DFT results

When Rb2MgPo2 (Ibam) is calculated with PBEsol, the V/N is 42.7 Å3/atom.

We ran r2SCAN on orthorhombic Y₂In₃Ge₃ (Pmmm) and found that its Re ε_r at 633 nm wavelength is -15 and its ε″(633 nm) is 24.

When Np2Rh2Sn (P4/mbm) (+3% uniaxial strain along [001]) is calculated with PBEsol, the mean lateral strain ε_lat is -1.224 %.

When rhombohedral RbYbO₂ (R3̄m) is calculated with r2SCAN and HSE06, the total (electronic + ionic) dielectric constant is 12.7.